compound & symmetry & functional & result \\
\hline
In2S3 & Cm & r2SCAN+rVV10 & exfoliation energy normalised by in-plane area 16.9 meV Å⁻²; E$_{exfol}$/atom 43 meV/atom; ΔV$_{vac}$ across the monolayer 0.07 eV; geometric thickness of one layer (without vdW radii) 6.06 Å \\
Si2O3 & R-3 & r2SCAN+rVV10 & exfoliation energy normalised by in-plane area 12.9 meV Å⁻² \\
Cr4Ge2O9Cl2 & P321 & r2SCAN+U+rVV10 & exfoliation energy normalised by in-plane area 7.5 meV Å⁻² \\
Mn$_2$GeSi$_4$O$_{12}$ & No. 1 & r2SCAN+U+rVV10 & exfoliation energy normalised by in-plane area 15.6 meV Å⁻² \\
AgBr$_2$Cl$_5$ & No. 1 & r2SCAN+rVV10 & exfoliation energy normalised by in-plane area 16.7 meV Å⁻²; E$_{exfol}$/atom 81 meV/atom; ΔV$_{vac}$ across the monolayer 0.47 eV; geometric thickness of one layer (without vdW radii) 5.12 Å \\
Co$_6$Ta$_2$O$_9$(TeO$_3$)$_2$ & No. 155 & r2SCAN+U+rVV10 & exfoliation energy normalised by in-plane area 19.9 meV Å⁻² \\
Ba$_6$Pt$_2$Au & No. 162 & r2SCAN+rVV10 & exfoliation energy normalised by in-plane area 31.6 meV Å⁻²; E$_{exfol}$/atom 192 meV/atom; monolayer density of states at the Fermi level 0.79 per eV per atom; Φ$_{monolayer}$ 2.65 eV; net magnetic moment of the monolayer 0.87 μB per formula unit \\
TiNb$_{12}$Se$_{25}$ & No. 6 & r2SCAN+rVV10 & exfoliation energy normalised by in-plane area 12.9 meV Å⁻² \\